Computed values

* In5SnSb3Te (No. 1): r2SCAN+rVV10 elastic constant (C11) 59.6 GPa, elastic constant (C12) 34.0 GPa, elastic constant (C13) 33.9 GPa, elastic constant (C22) 68.8 GPa, elastic constant (C23) 25.2 GPa, elastic constant (C33) 68.3 GPa
* CsSrNbS4 (No. 11): r2SCAN+rVV10 (remark: elastically unstable) elastic constant (C44) 6.8 GPa, elastic constant (C55) 10.6 GPa, elastic constant (C66) -5.0 GPa, elastic constant (C15) -10.1 GPa, elastic constant (C25) -0.3 GPa, elastic constant (C35) 1.0 GPa
* NbIrGe (No. 62): DFT-r2SCAN elastic constant (C11) 345 GPa, elastic constant (C12) 189 GPa, elastic constant (C13) 161 GPa, elastic constant (C22) 333 GPa, elastic constant (C23) 190 GPa, elastic constant (C33) 430 GPa
* aluminium phosphate (No. 5): DFT-r2SCAN elastic constant (C46) 0.8 GPa
* Sr4P2Te (Fd-3m): r2SCAN+rVV10 elastic constant (C11) 35.1 GPa, elastic constant (C12) 31.5 GPa, elastic constant (C44) 12.1 GPa
* C12H22N2O2S2 (No. 2): r2SCAN+rVV10 elastic constant (C24) -1.3 GPa, elastic constant (C25) 0.0 GPa, elastic constant (C26) 1.8 GPa, elastic constant (C34) 2.0 GPa, elastic constant (C35) 3.3 GPa, elastic constant (C36) 1.8 GPa
* K2GeSe4 (P21/c): r2SCAN+rVV10 elastic constant (C46) 2.6 GPa
* phosphorus oxynitride (No. 1): DFT-r2SCAN elastic constant (C24) -1.7 GPa, elastic constant (C25) 0.1 GPa, elastic constant (C26) 1.0 GPa, elastic constant (C34) 1.9 GPa, elastic constant (C35) -0.6 GPa, elastic constant (C36) -2.3 GPa
* ZrNbIr6 (No. 123): DFT-r2SCAN elastic constant (C11) 595 GPa, elastic constant (C12) 121 GPa, elastic constant (C13) 220 GPa, elastic constant (C33) 509 GPa, elastic constant (C44) 244 GPa, elastic constant (C66) 143 GPa
* Mg2MnN3 (No. 36): r2SCAN and HSE06 elastic constant (C44) 87.1 GPa, elastic constant (C55) 80.5 GPa, elastic constant (C66) 54.9 GPa
* Cu4HfTe4 (No. 121): r2SCAN+rVV10 elastic constant (C11) 86.0 GPa, elastic constant (C12) 43.3 GPa, elastic constant (C13) 46.1 GPa, elastic constant (C33) 97.1 GPa, elastic constant (C44) 33.3 GPa, elastic constant (C66) 40.3 GPa
* LaBiAl2O6 (Imm2): DFT-r2SCAN elastic constant (C11) 353 GPa, elastic constant (C12) 114 GPa, elastic constant (C13) 43.8 GPa, elastic constant (C22) 307 GPa, elastic constant (C23) 116 GPa, elastic constant (C33) 297 GPa
* Sr2InSi (No. 38): DFT-r2SCAN elastic constant (C11) 85.2 GPa, elastic constant (C12) 19.8 GPa, elastic constant (C13) 19.3 GPa, elastic constant (C22) 67.6 GPa, elastic constant (C23) 18.4 GPa, elastic constant (C33) 70.4 GPa
* defect chalcopyrite HgAl2Te4: r2SCAN+rVV10 and r2SCAN elastic constant (C16) 0.3 GPa
* C9H7N5 (No. 2): r2SCAN+rVV10 elastic constant (C11) 20.7 GPa, elastic constant (C12) 10.9 GPa, elastic constant (C13) 10.6 GPa, elastic constant (C22) 25.1 GPa, elastic constant (C23) 9.9 GPa, elastic constant (C33) 19.7 GPa
* ordered Mg0.5Zn0.5S (No. 115): DFT-r2SCAN elastic constant (C11) 114 GPa, elastic constant (C12) 32.6 GPa, elastic constant (C13) 57.6 GPa, elastic constant (C33) 91.7 GPa, elastic constant (C44) 36.5 GPa, elastic constant (C66) 14.7 GPa
* TaV2B6 (No. 191): DFT-r2SCAN elastic constant (C11) 678 GPa, elastic constant (C12) 123 GPa, elastic constant (C13) 157 GPa, elastic constant (C33) 489 GPa, elastic constant (C44) 229 GPa
* Ba3Zr2O7 (I4/mmm): DFT-r2SCAN elastic constant (C11) 260 GPa, elastic constant (C12) 67.4 GPa, elastic constant (C13) 73.7 GPa, elastic constant (C33) 225 GPa, elastic constant (C44) 55.0 GPa, elastic constant (C66) 74.0 GPa
* Y5ScAg4 (No. 123): DFT-r2SCAN elastic constant (C11) 99.8 GPa, elastic constant (C12) 46.8 GPa, elastic constant (C13) 47.5 GPa, elastic constant (C33) 98.2 GPa, elastic constant (C44) 36.1 GPa, elastic constant (C66) 31.3 GPa
* CaAg2TiS4 (I-42m): DFT-r2SCAN elastic constant (C11) 75.4 GPa, elastic constant (C12) 57.2 GPa, elastic constant (C13) 48.5 GPa, elastic constant (C33) 48.3 GPa, elastic constant (C44) 12.3 GPa, elastic constant (C66) 6.5 GPa
* sodium superoxide (No. 61): DFT-r2SCAN elastic constant (C11) 61.3 GPa, elastic constant (C12) 14.8 GPa, elastic constant (C13) 17.4 GPa, elastic constant (C22) 79.4 GPa, elastic constant (C23) 31.2 GPa, elastic constant (C33) 69.6 GPa
* LaY(AsO4)2 (I-4): DFT-r2SCAN elastic constant (C11) 240 GPa, elastic constant (C12) 125 GPa, elastic constant (C13) 99.7 GPa, elastic constant (C33) 202 GPa, elastic constant (C44) 58.2 GPa, elastic constant (C66) 79.6 GPa
* CaPd4SnP2 (No. 123): DFT-r2SCAN elastic constant (C11) 173 GPa, elastic constant (C12) 81.8 GPa, elastic constant (C13) 109 GPa, elastic constant (C33) 168 GPa, elastic constant (C44) 50.4 GPa, elastic constant (C66) 7.2 GPa
* tetragonal mercury(II) oxide: DFT-r2SCAN elastic constant (C11) 178 GPa, elastic constant (C12) 125 GPa, elastic constant (C13) 122 GPa, elastic constant (C33) 126 GPa, elastic constant (C44) 24.9 GPa, elastic constant (C66) 2.0 GPa